ZrTi$_{2}$Ta [P4/mmm] by r²SCAN → mean atomic volume 19.3 A^3/atom
chalcopyrite BeSnP$_{2}$ by ensemble Monte Carlo (on r2SCAN's valleys corrected by HSE06) → electron drift velocity under an applied field of 100 kV/cm 1.14 10⁷ cm/s
Cd$_{2}$InBi$_{5}$ [Cm] by r2SCAN+rVV10 → Bi 6s-band center vs. E$_{F}$ (occupied states) -10.95 eV, 6p-projected electron count per Bi site in the occupied bands 3.3, Bi 6p-band center vs. E$_{F}$ (occupied states) -2.78 eV
vanadium(IV) oxide [I4/m] by r2SCAN+U → highest phonon frequency ω$_{max}$ 826 cm-1, frequency of the highest longitudinal optical (LO) mode at the Γ point 812 cm-1, average phonon wavenumber 407 cm-1, Debye temperature Θ$_{D}$ based on the mean phonon frequency ⟨ω⟩ 782 K, width of the widest forbidden frequency range between phonon bands 0 cm-1, vibrational zero-point energy 75.8 meV atom⁻¹ [experiment: VO2 (phase not stated): Debye temperature 750 K (150 to 300 K, calorimetric, heat capacity)]
Y$_{6}$MgZn$_{5}$ [Immm] by r²SCAN → shear modulus 35.0 GPa, Young's modulus of elasticity 88.1 GPa, Poisson's coefficient ν 0.26, mass density 5.25 g/cm³, B 60.7 GPa, universal anisotropy index A^U 0.60
MoCr$_{2}$C [Cmcm] by r²SCAN → ρ × λ (worst axis) 19.9 ×10⁻¹⁶ Ω m²
Ge$_{2}$W$_{9}$O$_{27}$ [Cm] by r2SCAN+U → 2p-projected electron count per O site in the occupied bands 4.9, O 2p-band center vs. E$_{F}$ (occupied states) -5.27 eV
Ba2LaFeO6 [Fm-3m] by vdW-DF2 → highest spin moment of any atom 2.377 Bohr magnetons
CoMn$_{2}$NbO$_{6}$ [P1] by r2SCANh → highest spin moment of any atom 4.356 Bohr magnetons
I4$_{1}$/amd Mo$_{2}$N (001) on top of Fm$\bar{3}$m CaO (100) by r2SCAN+rVV10 → shortest interatomic distance across the interface 2.31 Å, interface dipole barrier 2.36 eV
BaCa$_{2}$Ag$_{2}$ [Cmc2$_{1}$] by r²SCAN → shear modulus 8.8 GPa, Young's modulus of elasticity 23.7 GPa, Poisson's coefficient ν 0.35, mass density 4.26 g/cm³, B 26.1 GPa, universal anisotropy index A^U 1.1
YAlWO$_{6}$ [P$\bar{3}$1c] by r²SCAN → avg. on-site spring constant k of Y 177 N/m, avg. on-site spring constant k of Al 304 N/m, avg. on-site spring constant k of W 652 N/m, avg. on-site spring constant k of O 246 N/m